First-principles data

Formula, Space group, Functional, Remark, Result, expt.
Sr3Ru8Sb8, P4/mmm, r2SCAN meta-GGA, -, D_calc 7.54 g/cm3; cohesive energy Ec 4.36 eV atom⁻¹; N(EF) 0.415 per eV per atom, -
Fe5Ir3, Cmmm, r2SCAN meta-GGA, -, D_calc 13.46 g/cm3; E_hull (compound itself excluded from the hull) 11 meV/atom; cohesive energy Ec 5.76 eV atom⁻¹; N(EF) 0.30 per eV per atom, -
PrMg2Rh, Cmcm, r2SCAN meta-GGA, -, D_calc 5.36 g/cm3; E_hull (compound itself excluded from the hull) 3 meV/atom; N(EF) 0.63 per eV per atom, -
GaHfMo3O8, "P6_3mc, no. 186", r²SCAN+U, -, D_calc 6.92 g/cm3; E_hull (compound itself excluded from the hull) 60 meV/atom, -
Sc2TiO5, "Pnma, no. 62", r2SCAN meta-GGA, -, D_calc 3.90 g/cm3; cohesive energy Ec 6.97 eV atom⁻¹, -
SOF2, "Pmn2_1, no. 31", r²SCAN+rVV10, -, D_calc 2.32 g/cm3; E_hull (compound itself excluded from the hull) 8 meV/atom; cohesive energy Ec 3.57 eV atom⁻¹, -
Zn3ScN3, P63/mmc, r2SCAN meta-GGA, -, D_calc 5.90 g/cm3; E_hull (compound itself excluded from the hull) -9 meV/atom; cohesive energy Ec 3.91 eV atom⁻¹, -
Sr10Pd, "C2/m, no. 12", r2SCAN meta-GGA, -, D_calc 2.83 g/cm3, -
orthorhombic Ti3Sn, -, r2SCAN meta-GGA, -, D_calc 6.03 g/cm3; E_hull (compound itself excluded from the hull) 5 meV/atom; cohesive energy Ec 4.67 eV atom⁻¹; N(EF) 0.71 per eV per atom, Ti3Sn (P63/mmc): density = 6 g/cm³
KSrPO4, "Pnma, no. 62", r²SCAN+rVV10, -, D_calc 3.82 g/cm3; E_hull (compound itself excluded from the hull) -40 meV/atom; cohesive energy Ec 5.51 eV atom⁻¹, -
Hg2InBi5, "Cm, no. 8", r²SCAN+rVV10, -, D_calc 10.91 g/cm3; E_hull (compound itself excluded from the hull) 118 meV/atom; cohesive energy Ec 2.00 eV atom⁻¹; N(EF) 0.34 per eV per atom, -
Zn19.4Hf10.5Sn6.5Ga4O59.5 glass, -, r²SCAN+rVV10, a learned potential made the glass, material density 6.964 g/cm3; Young's modulus of elasticity 114.693 GPa; cation coordination number (mean) 5.079; mean nearest-neighbour bond distance 2.032 Å; E_form -2.315 eV atom⁻¹, -
Ru5RhAl6, "P4/mmm, no. 123", r2SCAN meta-GGA, -, D_calc 8.044 g/cm3; mean distance to the closest neighbouring atom 2.576 Å; lattice parameter a 2.981 Å; lattice parameter c 17.89 Å; mean distance d_avg of the 14 nearest atoms from the Rh site 2.765 Å, -
Al19.6Si7.7Y5.8La5.4O61.5 glass, -, r²SCAN+rVV10, a learned potential made the glass, material density 3.90 g/cm3, -
K2CN2, "C2/m, no. 12", r2SCAN meta-GGA, -, D_calc 2.20 g/cm3; E_hull (compound itself excluded from the hull) -162 meV/atom; cohesive energy Ec 4.38 eV atom⁻¹, -
Cu3GeS4, I-42m, r2SCAN meta-GGA, -, D_calc 4.53 g/cm3; E_hull (compound itself excluded from the hull) -17 meV/atom; cohesive energy Ec 3.85 eV atom⁻¹; N(EF) 0.59 per eV per atom, -